Calculated properties

Crystal	Space group	Functional	Remark	Net moment [μB/formula unit]
ReMo2WK2O12	R-3m, rhombohedral	DFT-r2SCAN	-	0.00
chalcopyrite-type BeSiP2	-	DFT-r2SCAN	-	0.00
Pb2YSbO6	C2/c	DFT-HSE06	-	0.00
Fe2WMn3B4	Amm2, orthorhombic	PBEsol+SOC	another spin order may be lower	8.16
pyrochlore AlF3	-	DFT-r2SCAN	-	0.00
Li2GeO3	P21/c	DFT-r2SCAN	-	0.00
Ti4Au2N3	R-3m, rhombohedral	DFT-r2SCAN	-	0.00
Cr3Nb2Zr3N8	Pm, monoclinic	DFT-PBEsol	another spin order may be lower	6.39
SnHfCuO5	P2_1, monoclinic	r2SCAN+rVV10	-	0.00
Sr2MoOS3	P1	DFT-r2SCAN	-	0.06
Co2Au9Mn	P4/mmm, tetragonal	OFR2	another spin order may be lower	7.99
In8Mn4Gd	I4/mmm, tetragonal	PBE+U	another spin order may be lower	5.11